Simulation summary

We ran a search for surface states (r2SCAN) on Ga2AlN3 (#44) and found that its calculated extension of empty surface states into the gap from the conduction band edge is 0.16 eV, its calculated extent of occupied surface states into the band gap is 0.19 eV and its calculated energy range of the band gap covered by surface states is 0.35 eV.